formula	symmetry	method	result
CrVO4	P2/c	r²SCAN+U	unit cell volume (12 atoms) 115.3 Å³
TiIr2Be	Fm-3m, no. 225	DFT-r2SCAN	unit cell volume 207.4 Å³; number of formula units Z 4
TaMoO4	P-1	r²SCANh	cell volume V 138.1 Å³; number of atoms in the cell 12
SrPbZrNbO6	P2/m, no. 10	DFT-PBE	unit cell volume 140.9 Å³; number of formula units Z 1
Ti2MoSi	P42/mmc, no. 131	PET-OMAD-S (machine-learned potential)	unit cell volume 116.5 Å³; number of atoms in the cell 8
CuO	P42/mmc, no. 131	DFT-r2SCAN	conventional cell volume 42.92 Å³; number of atoms in the cell 4
Pt5AlSi	P4/mmm, no. 123	DFT (LDA)	volume of the conventional unit cell (7 atoms) 102.3 Å³; volume per atom 14.62 Å³
Cs2MnVF6	Pmma	r²SCAN+U	conventional cell volume (20 atoms) 375.4 Å³
scheelite-type YVO4	-	PET-MAD-S 1.6 (machine-learned potential)	cell volume V (24 atoms) 284.3 Å³
NbH5	I4/m	r²SCAN+D3(BJ)	unit-cell volume 71.27 Å³; number of atoms in the cell 12
HfPd2In	P4/mmm	DFT-r2SCAN	unit-cell volume 72.43 Å³; number of atoms in the cell 4; volume per atom 18.11 Å³
HfCu4Al	F-43m	HISS+SOC	unit cell volume (Z = 4) 332.6 Å³
CsAcSeTe	R3m	DFT-r2SCAN	volume of the conventional unit cell (hexagonal axes) 512.2 Å³; number of formula units Z 3; volume per atom 42.68 Å³
Re3Ni	Pm-3m	DFT-r2SCAN	volume of the unit cell (Z = 1) 54.52 Å³
Li2EuGeS4	I-42m, no. 121	vdW-DF2	unit cell volume (Z = 2) 354.4 Å³
HoNiSb	F-43m, no. 216	PBE+U	cell volume V (12 atoms) 256.3 Å³
Sc6GaAl	P-6m2	DFT-PBEsol	unit cell volume 165.0 Å³; number of formula units Z 1
PrAuGe	P63mc, no. 186	optPBE-vdW	conventional cell volume 140.0 Å³; number of formula units Z 2; volume per atom 23.34 Å³
CaAl2As2O7	R32	DFT-r2SCAN	volume of the conventional unit cell (hexagonal axes) 519.8 Å³; number of formula units Z 3
Y5GeAs4	I4/m, no. 87	DFT-r2SCAN	volume of the unit cell 496.0 Å³; number of formula units Z 2
TiNbSnC	P-3m1, no. 164	DFT-PBEsol	unit cell volume (Z = 2) 120.5 Å³; volume per atom 15.06 Å³
NaSCN	Pnma, no. 62	HSEsol	cell volume V (Z = 4) 298.6 Å³; volume per atom 18.66 Å³
C16 Zr2Ni	I4/mcm, no. 140	vdW-DF-cx	cell volume V 213.4 Å³; number of atoms in the cell 12; volume per atom 17.78 Å³
GeSi3	P-3m1, no. 164	SCAN	unit-cell volume 165.0 Å³; number of formula units Z 2
Ga4Sb3PS4	Cm, no. 8	DFT-PBEsol	volume of the conventional unit cell (Z = 2) 563.5 Å³
CaRuSi	P4/nmm, no. 129	DFT-r2SCAN	volume of the conventional unit cell (Z = 2) 120.1 Å³
Ag2PdSn	P4/mmm	DFT-PBEsol	volume of the conventional unit cell 68.66 Å³; number of formula units Z 1; volume per atom 17.17 Å³
Pb2CdZnSe4	Pm, no. 6	PET-MAD-S 1.6 (machine-learned potential)	cell volume 253.2 Å³; number of formula units Z 1; volume per atom 31.65 Å³
SrMg2N2	P-3m1, no. 164	PET-OMat-S (machine-learned potential)	unit cell volume 73.61 Å³; number of atoms in the cell 5
ThTc3C	Pm-3m, no. 221	DFT-PBEsol	cell volume 74.55 Å³; number of formula units Z 1
AgAlTi2O6	P-3m1, no. 164	DFT-r2SCAN	unit-cell volume (Z = 1) 105.6 Å³; volume per atom 10.56 Å³
defect chalcopyrite CdGa2Te4	-	DFT-PBEsol	unit cell volume (Z = 2) 439.2 Å³